{"formula": "wurtzite cadmium sulphide", "case": "temperature: 900, bands: hse06, carriers: holes, doping: 19", "xc": "r2SCAN's bands fitted to HSE06's (with spin-orbit coupling)", "HSE06 band gap of the underlying bands, including spin–orbit coupling [eV]": 2.21}
{"formula": "monoclinic Mo₂LaO₆", "sg": "#4", "xc": "r2SCAN+U", "C11 [GPa]": 142, "C12 [GPa]": 93.5, "C13 [GPa]": 92.1, "C22 [GPa]": 230, "C23 [GPa]": 139, "C33 [GPa]": 222}
{"formula": "monoclinic CrCsSb₂S₇", "sg": "#5", "case": "moments aligned in the same direction", "xc": "DFT-LDA", "remark": "doubtful: the cell isn't fully relaxed", "net spin moment [μB/atom]": 0.3}
{"formula": "cubic TlNaCs₂F₆", "sg": "#225", "xc": "HSE06 hybrid DFT", "calculated band gap [eV]": 5.7}
{"formula": "monoclinic POFCl₂", "sg": "#14", "case": "external pressure of 2 GPa", "xc": "r2SCAN+D3(BJ)", "lowest zone-centre optic mode frequency (negative when imaginary) [cm-1]": 37.89}
{"formula": "CsIn2PuCl6", "sg": "C2", "xc": "r2SCAN+U", "net spin moment [μB/atom]": 0.5}
{"formula": "triclinic C₁₈H₂₂MgO₁₄", "sg": "#2", "xc": "r2SCAN+rVV10", "calculated minimum vertical gap between the valence and conduction bands [eV]": 3.50}
{"formula": "trigonal V₂Zr₄C₃N₃", "sg": "#156", "case": "neutral N vacancy (Vac_{N}) (next to 6 V), calculated in a cell of 36 atoms", "xc": "r2SCAN meta-GGA", "DOS within ~0.4 eV of E_F [states/eV per atom]": 0.341, "spin polarisation near the Fermi level [%]": 22.37, "net magnetic moment of the simulation cell (spin only) [μB]": 4.767, "largest local spin magnetic moment μ_spin [μB]": 1.460}
{"formula": "orthorhombic cuprous chromite", "sg": "#63", "case": "external pressure of 4.5 GPa", "xc": "HSE06 hybrid DFT", "net spin moment [μB/atom]": 0.0}
{"formula": "triclinic Al₃Cu₂Ti₅", "sg": "#2", "xc": "HSE06 hybrid DFT", "DOS within ~0.4 eV of E_F [states/eV per atom]": 0.626}
{"formula": "SrMgHgF6", "sg": "P-31c", "xc": "r2SCAN shifted to the HSE06 gap", "long-wavelength index of refraction": 1.49, "high-frequency dielectric constant ε_∞": 2.23, "real refractive index (589 nm)": 1.50, "Δn(λ → ∞)": 0.032, "birefringence at 589 nm": 0.034, "Abbe number": 61}
{"formula": "monoclinic YLuSi₂O₇", "sg": "#5", "xc": "r2SCAN shifted to the HSE06 gap", "n(589 nm) at 4° from c": 1.70, "b-axis refractive index at 589 nm": 1.75, "589 nm index of refraction with vibration direction approximately normal to (100)": 1.76}